Computed values

LaMgAg₂Al intermetallic (I4̄m2) by DFT (r2SCAN) → N_5d(E_F) of La in states/(eV·La atom) 1.55, N_4f(E_F) of La in states/(eV·La atom) 0.15, N_4d(E_F) of Ag in states/(eV·Ag atom) 0.081, N_3p(E_F) of Al in states/(eV·Al atom) 1.26